First-principles data

At the r²SCAN level, TiTa3B4 (titanium tantalum boride) in Pmm2, orthorhombic shows a ρλ product of 18.1 10⁻¹⁶ Ω m², a best-axis ρλ product of 13.1 10⁻¹⁶ Ω m², a ρλ along the worst axis of 24.1 10⁻¹⁶ Ω m² and a charge-current spin polarization Pj (majority spin positive) of 0.00 %.